DFT results

1. CeRuC2 [Cmcm]: r²SCAN unit-cell volume 213.9 Å³, number of formula units Z 4, volume per atom 13.37 Å³
2. Cl2 Pb2 Te1 [C2/m, #12]: rVV10 volume of the unit cell (10 atoms) 325.3 Å³
3. Co1 Ru1 Sc1 Zr1 [F-43m, #216]: PET-OMat-S (machine-learned potential) volume of the conventional unit cell (Z = 4) 262.9 Å³
4. Bi2 Mn1 O8 Rh1 [Cmmm, #65]: r²SCAN volume of the unit cell 290.6 Å³, number of formula units Z 2, volume per atom 12.11 Å³
5. Cd3 Hg1 Te5 Zn1 [Cm, #8]: Stillinger-Weber (force field) conventional cell volume 654.5 Å³, number of formula units Z 2
6. Pt1 Si1 Ti1 [F-43m, #216]: r²SCAN cell volume 202.0 Å³, number of formula units Z 4, volume per atom 16.83 Å³
7. Mn3 Mo1 Nb1 P5 [Pnnm, #58]: r2SCAN+rVV10 volume of the unit cell (Z = 4) 580.0 Å³
8. S1 Sb2 Se3 [Cm, #8]: r2SCAN+D3(BJ) cell volume 639.0 Å³, number of formula units Z 4